Computed values

FrLiMnS₂ (No. 119)
functional: HSE06
computed bandgap energy: 3.46 eV

V₂Fe (No. 164)
functional: r2SCAN
unit-cell edge length a: 4.076 Å
lattice parameter c: 4.980 Å
crystallographic density Dx: 7.311 g/cc
average nearest-neighbour interatomic distance: 2.469 Å

SiC (No. 44), +3% (001) biaxial strain
functional: WC
computed bandgap energy: 0.21 eV
observed: unstrained SiC (4H, P63mc): band gap = 3.2 eV (300 K)

γ-Cu₃Sn (No. 225)
functional: r2SCAN
imaginary part of the dielectric constant due to interband transitions at 3 eV: 14
imaginary part of the dielectric constant due to interband transitions at 5 eV: 7.1